First-principles data

r²SCAN with HSE06 band edges run on cubic Sc2O3 (Ia-3), Al on Sc's site, site 8a at 0 0 0 finished: ZPL position for electron capture by a center of charge +1 = 5.02 eV, structural relaxation energy after a defect of charge +1 captures an electron = 1.14 eV, mean phonon energy ħω for electron capture at q = +1 = 60 meV, lower bound on the HR factor for electron capture at charge +1 = 18.8, classical energy barrier to non-radiative electron capture by the defect in charge state +1 = 3.33 eV, emission maximum assuming radiative electron capture by a center of charge +1 = 3.89 eV
r²SCAN+rVV10 with HSE06 band edges run on Pnma Sb2S3(100) on F-43m ZnS(110) finished: VBM of Sb2S3 relative to ZnS = 0.26 eV, CBM of Sb2S3 relative to ZnS = -1.36 eV